{"formula": "Li3Ag2F4", "sg": "P-3m1", "xc": "r2SCAN, at 300 K with vibrations", "equilibrium volume at 300 K (r2SCAN + phonons) [A^3/atom]": 10.62}
{"formula": "triclinic V2OF5", "sg": "P1", "xc": "r2SCAN, at 300 K with vibrations", "equilibrium volume at 300 K (r2SCAN + phonons) [A^3/atom]": 12.77}
{"formula": "orthorhombic Mg2Co5B4", "sg": "Pbam", "xc": "r2SCAN, at 300 K with vibrations", "equilibrium volume at 300 K (r2SCAN + phonons) [A^3/atom]": 9.51}